Computed values

N-type carriers in La4N2Te2S [C2/m, No. 12] was studied in r²SCAN + SOC (remark: The undoped crystal's own electrons and holes change the coefficient by 10 μV/K or more up to 10¹⁹ per cm³ at 900 K, and the second set's often at heavier doping and lower temperature too. Those values hang on the gap, and on giving electrons and holes the same relaxation time. r2SCAN usually makes a gap too narrow. HSE06 gives these bands a gap of 1.10 eV), where its Seebeck coefficient at 600 K and a carrier concentration of 1e+18 cm⁻³ equals -610 uV/K, its Seebeck coefficient at 600 K and a carrier concentration of 1e+19 cm⁻³ equals -417 uV/K, its Seebeck coefficient at 600 K and a carrier concentration of 1e+20 cm⁻³ equals -222 uV/K and its Seebeck coefficient at 600 K and a carrier concentration of 1e+21 cm⁻³ equals -56 uV/K.
Free holes in stannite Cu2ZnGeS4 [I-42m, No. 121] was studied in r²SCAN + SOC (remark: The undoped crystal's own electrons and holes change the coefficient by 10 μV/K or more up to 10¹⁹ per cm³ at 900 K, and the second set's often at heavier doping and lower temperature too. Those values hang on the gap, and on giving electrons and holes the same relaxation time. r2SCAN usually makes a gap too narrow. HSE06 gives these bands a gap of 1.64 eV), where its Seebeck coefficient at 600 K and a carrier concentration of 1e+18 cm⁻³ equals 662 uV/K, its Seebeck coefficient at 600 K and a carrier concentration of 1e+19 cm⁻³ equals 468 uV/K, its Seebeck coefficient at 600 K and a carrier concentration of 1e+20 cm⁻³ equals 278 uV/K and its Seebeck coefficient at 600 K and a carrier concentration of 1e+21 cm⁻³ equals 129 uV/K.
N-type carriers in InGaSnO5 [P2/m, No. 10] was studied in HSE06 + SOC, where its Seebeck coefficient at 600 K and a carrier concentration of 1e+18 cm⁻³ equals -413 uV/K, its Seebeck coefficient at 600 K and a carrier concentration of 1e+19 cm⁻³ equals -221 uV/K and its Seebeck coefficient at 600 K and a carrier concentration of 1e+20 cm⁻³ equals -75 uV/K.
Free holes in Mg3N2 [R-3c, No. 167] was studied in HSE06 + SOC, where its Seebeck coefficient at 600 K and a carrier concentration of 1e+18 cm⁻³ equals 697 uV/K, its Seebeck coefficient at 600 K and a carrier concentration of 1e+19 cm⁻³ equals 500 uV/K, its Seebeck coefficient at 600 K and a carrier concentration of 1e+20 cm⁻³ equals 309 uV/K and its Seebeck coefficient at 600 K and a carrier concentration of 1e+21 cm⁻³ equals 158 uV/K.
Within r²SCAN + SOC, n-type carriers in Rb6OBr4 [R-3c, No. 167] is found to have a Seebeck coefficient at 600 K and a carrier concentration of 1e+18 cm⁻³ of -463 uV/K, a Seebeck coefficient at 600 K and a carrier concentration of 1e+19 cm⁻³ of -268 uV/K and a Seebeck coefficient at 600 K and a carrier concentration of 1e+20 cm⁻³ of -103 uV/K.
Free holes in C6H6KNaO7 [P-1, No. 2] was studied in r²SCAN + SOC, where its Seebeck coefficient at 600 K and a carrier concentration of 1e+18 cm⁻³ equals 766 uV/K, its Seebeck coefficient at 600 K and a carrier concentration of 1e+19 cm⁻³ equals 568 uV/K, its Seebeck coefficient at 600 K and a carrier concentration of 1e+20 cm⁻³ equals 368 uV/K and its Seebeck coefficient at 600 K and a carrier concentration of 1e+21 cm⁻³ equals 164 uV/K.
Within HSE06 + SOC, free holes in layered Li2Ti3O7 (remark: The holes are so heavy that they may hop rather than move in bands, which the calculation assumes) is found to have a Seebeck coefficient at 600 K and a carrier concentration of 1e+18 cm⁻³ of 826 uV/K, a Seebeck coefficient at 600 K and a carrier concentration of 1e+19 cm⁻³ of 627 uV/K, a Seebeck coefficient at 600 K and a carrier concentration of 1e+20 cm⁻³ of 429 uV/K and a Seebeck coefficient at 600 K and a carrier concentration of 1e+21 cm⁻³ of 231 uV/K.
Free holes in Sr3Si2B6O16 [P-1, No. 2] was studied in HSE06 + SOC (remark: The holes are so heavy that they may hop rather than move in bands, which the calculation assumes), where its Seebeck coefficient at 600 K and a carrier concentration of 1e+18 cm⁻³ equals 807 uV/K, its Seebeck coefficient at 600 K and a carrier concentration of 1e+19 cm⁻³ equals 609 uV/K, its Seebeck coefficient at 600 K and a carrier concentration of 1e+20 cm⁻³ equals 410 uV/K and its Seebeck coefficient at 600 K and a carrier concentration of 1e+21 cm⁻³ equals 211 uV/K.